First-principles data

| Compound | Space group | Case | Method | Remark | Result |
|---|---|---|---|---|---|
| pyrochlore La2Hf2O7 | Fd-3m | - | LDA, of the electrons alone, at long wavelengths | - | refractive index 2.173; birefringence 0.000 |
| Na3SbO3 | I-43m, No. 217 | - | DFT (r2SCAN) | - | refractive index 1.796; Miller ratio 0.020 pm/V |
| orthorhombic ErFeO3 | - | - | DFT-PBEsol | of the electrons alone, at long wavelengths | refractive index 4.01; birefringence 0.383 |
| Mn4Nb2O9 | P-3c1, No. 165 | r2SCAN+U relaxed structure | hybrid DFT (HSE06) | on the structure from r²SCAN+U, of the electrons alone, at long wavelengths | refractive index 2.15; birefringence 0.0763 |